Simulation summary

DFT-PBE gives Zr₆Co₆CuZn₁₆ [Fm-3m] a conventional cell volume (Z = 4) of 1738 Å³.

DFT-r2SCAN predicts that PtRuGeSi [Pm] has a conventional cell volume of 118.5 Å³ and a number of atoms in the cell of 8.

SevenNet-0 (machine-learned potential) gives YPd5Sb [P4/mmm] a conventional cell volume (Z = 1) of 131.6 Å³.

r²SCAN+D3(BJ) gives PdPtSn2S8 [P-1] a conventional cell volume (Z = 1) of 248.3 Å³.

r²SCAN+rVV10 predicts that Nb₃S₄ [P6₃mc] has a conventional cell volume (Z = 2) of 247.8 Å³.

r²SCAN+SOC predicts that WV2C3 [Cm] has a conventional cell volume (Z = 2) of 115.7 Å³.

DFT-PBE gives WMnO4 [Cmmm] a conventional cell volume (Z = 2) of 135.7 Å³.

DFT-HSE06 predicts that CsAuICl₂ [I4/mmm] has a conventional cell volume (Z = 4) of 781.0 Å³.

DFT-r2SCAN gives CsRb₂TaO₈ [I-42m] a conventional cell volume (24 atoms) of 424.3 Å³ and a volume per atom of 17.68 Å³.

r²SCAN+rVV10 predicts that Li2PdI6 [P-31m] has a conventional cell volume (9 atoms) of 290.9 Å³.

DFT (LDA) gives Ni3Al4 [C2/m] a conventional cell volume of 188.7 Å³, a number of formula units Z of 2 and a volume per atom of 13.48 Å³.

r²SCAN+D4 predicts that ZrWMoO8 [P3m1] has a conventional cell volume (Z = 1) of 177.3 Å³.

DFT-r2SCAN predicts that ScIrFeB2 [I-4m2] has a conventional cell volume of 114.6 Å³ and a number of atoms in the cell of 10.

r²SCAN+rVV10 predicts that AsTeF [P-1] has a conventional cell volume of 1714 Å³ and a number of atoms in the cell of 72.

DFT-r2SCAN gives TiWIr₆ [P-6m2] a conventional cell volume of 114.8 Å³ and a number of atoms in the cell of 8.

r²SCAN+rVV10 gives AlO(NO₃) [Cmcm] a conventional cell volume of 229.9 Å³ and a number of formula units Z of 4.